TlAgV2O6 (C2/c), (100) surface, against: SiC
functional: band alignment (HSE06, as a correction to r2SCAN)
remark: about 2.0 eV more on a face of like energy
barrier for holes from cubic SiC by HSE06: -0.03 eV